Formula	Symmetry	Functional	Result
AsAu$_{2}$Se	R$\bar{3}$m	HSE	volume of the unit cell (hexagonal axes) 236.8 Å³; number of formula units Z 3
chalcopyrite BeP$_{2}$Si	-	r²SCAN	volume of the unit cell (16 atoms) 267.0 Å³